Compound	Space group	Method	⟨ωp⟩ [eV]
Sc3Ir2	I4/mmm	r²SCAN+rVV10, from the Fermi surface	3.58